According to HSE06 hybrid DFT, monoclinic HgZn2Te3 (mercury zinc telluride) (Cc, No. 9) has a birefringence at 248 nm on HSE06's bands of 0.243 and a refractive index at 248 nm on HSE06's bands of 3.12.